First-principles data

crystal, space group, theory, remark, total magnetic moment [μB per formula unit]
rhombohedral Cr2GaC, R-3m, DFT (r2SCAN), -, 0.00
hexagonal Ba2CeO4, P-62m, DFT (r2SCAN), -, 0.00
orthorhombic ZrVCr, Imma, DFT (r2SCAN), -, 0.00
HfTaSi, Fmmm, DFT (r2SCAN), -, 0.00
monoclinic Al9O(TeO6)4(OH), Cm, DFT (r2SCAN), -, 0.00
tetragonal Rh4Pd4Ge, I4/mmm, DFT (r2SCAN), -, 0.00
hexagonal BaSrNi2O6, P-6m2, DFT (r2SCAN), -, 0.00
orthorhombic Zr3Co2Ru, Cmmm, DFT (r2SCAN), -, 2.12
monoclinic Hg2GaTe3I, P2_1, r2SCAN+rVV10, -, 0.00
Ga2CrO5, C2/c, r2SCAN+U, -, 0.00
tetragonal NdY2O4Cl, P4/mmm, DFT (PBE), another spin order may be lower, 2.98
La2MnAlO6, P21/c, r2SCAN+U, the magnetic order is undecided, 4.0
rhombohedral Y2Sc3Ni3, R3m, DFT (r2SCAN), -, 0.00
TiMo2, P-3m1, DFT (r2SCAN), -, 0.00
tetragonal LaYRu4Si4, P4/mmm, DFT (r2SCAN), -, 0.00
cubic UFe2In, Fm-3m, DFT (r2SCAN), doubtful; another spin order may be lower, 2.31
orthorhombic ReCoP, Pnma, DFT (r2SCAN), -, 1.0
PtCoNi4, Pmmm, DFT (PBEsol), another spin order may be lower, 4.67
Fe3PbSn2, P6/mmm, rev-vdW-DF2, not the ground state, 5.65
orthorhombic Li4SiTe2S2, Pnma, DFT (r2SCAN), -, 0.00
OsTlCl6, R-3m, PBEsol+SOC, -, 0.00
monoclinic Ra3Sc2O6, Pc, DFT (r2SCAN), -, 0.00
monoclinic TlNiS, P2_1/c, DFT (r2SCAN), -, 0.00
hexagonal TiV2Se3, P6_3/mmc, r2SCAN+rVV10, -, 0.00